{"compound": "tetragonal HfPdAs", "space_group": "I4/mmm, #139", "method": "r²SCAN", "average Bader volume per Hf atom [Å^3]": 14.2, "average Bader volume per Pd atom [Å^3]": 16.1, "average Bader volume per As atom [Å^3]": 21.0}
{"compound": "orthorhombic NdFe₂Al", "space_group": "Pmma, #51", "method": "r²SCAN", "density ρ [g/cm3]": 6.39, "energy above the convex hull of competing phases [meV per atom]": 44, "density of states at the Fermi level [per eV per atom]": 0.50}
{"compound": "monoclinic LiLu₂NbO₆", "space_group": "P2₁/c, #14", "system": "-0.8% equibiaxial strain in (010)", "method": "r2SCAN+SOC", "electron band mass [mₑ]": 1.30}
{"compound": "cubic NiPt₂Se₄", "space_group": "Fd3̄m, #227", "method": "r²SCAN", "calculated band gap [eV]": 0.0}
{"compound": "monoclinic GaCr₅S₈", "space_group": "Cm, #8", "method": "r²SCAN", "energy separation to the next valence band of the same spin [eV]": 0.10}
{"compound": "tetragonal CaLaMg(100) surface", "space_group": "P4/nmm, #129", "system": "terminated by half a plane of CaLaMg, with CaLaMg beneath", "method": "r²SCAN", "out-of-plane displacement of outer calcium atoms (positive away from the slab centre) [Å]": -0.07, "out-of-plane displacement of outer lanthanum atoms (positive away from the slab centre) [Å]": -0.15, "out-of-plane displacement of outer magnesium atoms (positive away from the slab centre) [Å]": 0.09}
{"compound": "orthorhombic Hf₃O₃N₂", "space_group": "Cmc2₁, #36", "method": "r²SCAN", "E_hull [meV per atom]": 89, "cohesive energy Ec [eV per atom]": 7.55, "density ρ [g/cm3]": 9.07, "formation energy E_f calculated with spin–orbit coupling (SOC) [eV per atom]": -2.895}
{"compound": "CaNi2SiAs", "space_group": "I4mm", "method": "r²SCAN", "interband part of Im ε(ω) at a photon energy of 3 eV": 11, "interband part of Im ε(ω) at a photon energy of 5 eV": 6.7}
{"compound": "Ni2ZnGa2", "space_group": "P4/mbm", "method": "r²SCAN", "ρλ product along the least favorable axis [×10⁻¹⁶ Ω m²]": 17.6}
{"compound": "Fm-3m KI(110) on F-43m InP(110)", "method": "r2SCAN+rVV10", "work of separation (WoS) [J/m2]": 0.33, "minimum atom–atom distance between film and substrate [Å]": 3.05, "interface dipole barrier [eV]": -1.51}
{"compound": "rhombohedral Si₃C", "space_group": "R3m, #160", "method": "GGA-PBEsol", "phonon contribution to the basal-plane electrical resistivity at 300 K [μΩ cm]": 23.43, "ρc (phonon-limited, 300 K) [μΩ cm]": 23.86, "λep": 0.611, "conduction-electron mean free path at 300 K [nm]": 6.599}
{"compound": "triclinic Li₂InVF₆", "space_group": "P1, #1", "method": "r2SCAN+U", "energy separation between the spin-up and spin-down valence band maxima [eV]": 0.64, "width of the fully spin-polarized energy window above the CBM [eV]": 1.24}
{"compound": "cubic Cu₆ThO₈", "space_group": "Fm3̄m, #225", "system": "temperature: 300, grain: 50", "method": "Boltzmann equation in PET-MAD, on a structure that the potential relaxed and DFT didn't", "orientationally averaged κph at T = 300 K from the BTE with MLIP force constants [W/m·K]": 9.76, "κph at 300 K along the most thermally conductive direction, from the BTE using a machine learning potential (MLP) [W/m·K]": 9.76, "lattice thermal conductivity along the least conductive direction at 300 K (BTE, machine-learned potential) [W/m·K]": 9.76, "ratio of largest to smallest principal lattice thermal conductivity at 300 K from the phonon Boltzmann equation with a machine-learnt potential": 1.00, "isotropic average of κl at 300 K in the absence of isotopic disorder (MLFF-based Boltzmann transport calculation) [W/m·K]": 9.86, "mean relative phonon linewidth at 300 K (BTE, machine-learning potential) [%]": 1.77}
{"compound": "tetragonal LaAg₂BiO₂Se₂", "space_group": "P4mm, #99", "method": "r²SCAN", "remark": "signs depend on the cell's orientation", "second-order NLO tensor element d31 [pm/V]": 112, "second-order NLO tensor element d33 [pm/V]": -17.5}
{"compound": "cubic aluminum nitride", "space_group": "F4̄3m, #216", "method": "r²SCAN", "polycrystalline longitudinal elastic wave velocity vl [km/s]": 10.89, "transverse wave speed cT in a polycrystalline solid [km/s]": 6.366, "Debye temperature derived from elastic moduli [K]": 961.9, "lab value": "AlN (P63mc): transverse speed of sound 6.27 km/s (typical polycrystalline ceramic, density 3.23 g/cm3), Debye temperature 1150 K (298 K); AlN (wurtzite, P63mc): longitudinal speed of sound 10127 m/s"}
{"compound": "NbGe2", "space_group": "P6222", "method": "r²SCAN", "reflectivity (450 nm) [%]": 57, "reflectivity (550 nm) [%]": 58, "reflectivity (633 nm) [%]": 59, "reflectivity (650 nm) [%]": 58}
{"compound": "tetragonal NbRh₆Sn", "space_group": "P4/mmm, #123", "method": "r²SCAN", "Nb 4d electron count per atom (filled states)": 4.0, "occupied Nb 4d band centre relative to EF [eV]": -3.15, "Rh 4d electron count per atom (filled states)": 8.2, "occupied Rh 4d band centre relative to EF [eV]": -2.75, "Sn 5s electron count per atom (filled states)": 1.4, "occupied Sn 5s band centre relative to EF [eV]": -8.07}
{"compound": "hexagonal Ca₃PtGa₃Sn₂", "space_group": "P6̄2m, #189", "method": "r²SCAN", "density of electronic states at εF [per eV per atom]": 0.25}
{"compound": "monoclinic mercury(II) cyanamide", "space_group": "P2₁/c, #14", "method": "optPBE-vdW", "heat of formation [eV per atom]": 0.4, "lab value": "HgCN2 (phase not stated): formation enthalpy 276 kJ/mol (298 K)"}
{"compound": "orthorhombic K₂NaTiF₆", "space_group": "Immm, #71", "method": "HSE", "calculated band gap [eV]": 3.2}
{"compound": "orthorhombic Sc₄As₃Te", "space_group": "Cmmm, #65", "method": "r²SCAN", "interband part of Im ε(ω) at a photon energy of 0.5 eV": 2.5, "interband part of Im ε(ω) at a photon energy of 0.75 eV": 2.1, "interband part of Im ε(ω) at a photon energy of 1 eV": 4.3, "interband part of Im ε(ω) at a photon energy of 1.25 eV": 8.1, "interband part of Im ε(ω) at a photon energy of 1.5 eV": 9.2, "interband part of Im ε(ω) at a photon energy of 2 eV": 9.5}
{"compound": "triclinic TlAuBr₆", "space_group": "P1̄, #2", "method": "r2SCAN+rVV10", "mdh* [mₑ]": 5.9, "valence-band effective DOS at 300 K [cm^-3]": 3.6e+20, "ΔE(VB1–VB2) [eV]": 0.03}
{"compound": "orthorhombic NiRu₄Ir", "space_group": "Amm2, #38", "method": "r²SCAN", "C44 [GPa]": 181, "C55 [GPa]": 122, "C66 [GPa]": 135}
{"compound": "orthorhombic Sc₅ZrAl₆", "space_group": "Immm, #71", "method": "r²SCAN", "reflectivity (450 nm) [%]": 56, "reflectivity (550 nm) [%]": 60, "reflectivity (633 nm) [%]": 60, "reflectivity (650 nm) [%]": 60}
{"compound": "orthorhombic TaMn₂B", "space_group": "Cmcm, #63", "method": "MACE-MPA-0 (machine-learned potential)", "atomic volume [A^3/atom]": 11}
{"compound": "rhombohedral MgAl(BO₃)(CO₃)", "space_group": "R3, #146", "method": "r2SCAN+rVV10", "heat of formation [eV per atom]": -2.6}
{"compound": "YBiSe3", "space_group": "R3m", "method": "r²SCAN", "atomic volume [A^3/atom]": 30}
{"compound": "Al₀.₄₅La₀.₄₄Si₀.₁₁O₁.₅₅₅ glass", "method": "r²SCAN", "remark": "a learned potential made the glass", "ΔE_form [eV per atom]": -3.384}
{"compound": "orthorhombic magnesium telluromolybdate", "space_group": "P2₁2₁2, #18", "method": "DD-r2SCANH with spin-orbit coupling", "calculated band gap [eV]": 5.0}
{"compound": "orthorhombic MgHgTe₂", "space_group": "Amm2, #38", "method": "GGA-PBEsol", "bulk modulus [GPa]": 20}
{"compound": "monoclinic La₆Bi₃Sb₂Te", "space_group": "C2/m, #12", "method": "r2SCAN+rVV10", "Te-5s N(EF) per eV per Te atom": 0.001, "Te-5p N(EF) per eV per Te atom": 0.037}
{"compound": "tetragonal Ti₅MoMn₄", "space_group": "P4/mmm, #123", "method": "r²SCAN", "density of electronic states at εF [per eV per atom]": 1.19}